C16H12N2S4 in P-1 / HSE06 / computed lowest direct bandgap 3.55 eV / computed band gap with SOC 3.50 eV
Mg6 N1 P1 Sb2 in Fm-3m / HSE06 / computed lowest direct bandgap 1.22 eV / computed band gap with SOC 1.07 eV / computed minimum vertical band gap in the presence of SOC 1.07 eV
Cs3Na2CuAs2 in P63/mmc / HSE06 / computed lowest direct bandgap 1.02 eV / computed band gap with SOC 0.93 eV
F6 Ga1 K1 Mg1 in Imma / HSE06 / computed lowest direct bandgap 8.05 eV / computed band gap with SOC 7.91 eV
Ge1 O1 Rb1 Se2 Tl1 in C2/m / HSE06 / computed lowest direct bandgap 2.75 eV / computed band gap with SOC 2.59 eV / computed minimum vertical band gap in the presence of SOC 2.62 eV
Ag2 Ge1 Hg1 Te4 in I-4 / HSE06 / computed lowest direct bandgap 0.55 eV / computed band gap with SOC 0.28 eV / computed minimum vertical band gap in the presence of SOC 0.28 eV
double perovskite Dy2NiMnO6 / r²SCAN+U (remark: 4f levels left out) / computed lowest direct bandgap 2.34 eV
Au2 Cs4 O1 in C2/m / HSE06 / computed lowest direct bandgap 1.86 eV / computed band gap with SOC 1.66 eV / computed minimum vertical band gap in the presence of SOC 1.83 eV
Cl1 O6 Sb3 Te1 in Cm / HSE06 / computed lowest direct bandgap 4.01 eV / computed band gap with SOC 3.63 eV / computed minimum vertical band gap in the presence of SOC 4.00 eV
Nb1 S4 Sc1 in C2/m / HSE06 / computed lowest direct bandgap 0.35 eV / computed band gap with SOC 0.31 eV / computed minimum vertical band gap in the presence of SOC 0.31 eV
C26H48Cl2P2Pd in P1 / HSE06 / computed lowest direct bandgap 4.52 eV / computed band gap with SOC 4.38 eV
Ir1 Ni1 O4 in Cmmm / HSE06 / computed lowest direct bandgap 0.84 eV
Ca2 O8 Ti3 in P63mc / HSE06 / computed lowest direct bandgap 4.46 eV / computed band gap with SOC 4.17 eV
F1 Mo1 O4 Tm1 in P21/c / HSE06 (remark: 4f levels left out) / computed lowest direct bandgap 5.35 eV
As4 Cl1 Cs3 O12 Ta2 in P-1 / HSE06 / computed lowest direct bandgap 4.52 eV / computed band gap with SOC 4.44 eV
K2B12F12·4H2O in P-1 / r2SCAN / computed lowest direct bandgap 3.11 eV
ordered Hg0.5Cd0.5F3 in R-3 / HSE06 / computed lowest direct bandgap 2.18 eV / computed band gap with SOC 2.14 eV
ordered GdI0.5Cl2.5 in Pm / HSE06 / computed lowest direct bandgap 3.55 eV
O3 Ti1 V1 in R3c / HSE06 / computed lowest direct bandgap 1.67 eV
SrVO3 in P21/m / r²SCAN+U / computed lowest direct bandgap 1.13 eV
K3 Na1 Sn2 Zn2 in Pm / HSE06 / computed lowest direct bandgap 0.82 eV / computed band gap with SOC 0.46 eV / computed minimum vertical band gap in the presence of SOC 0.82 eV
Ag2 Li1 Np1 S4 in P2/m / HSE06 / computed lowest direct bandgap 0.27 eV
Po1 Yb1 in Fm-3m / HSE06 / computed lowest direct bandgap 1.70 eV / computed band gap with SOC 0.45 eV / computed minimum vertical band gap in the presence of SOC 1.03 eV
Ba2SnTe3 in Pnma / HSE06 / computed lowest direct bandgap 1.56 eV / computed band gap with SOC 0.94 eV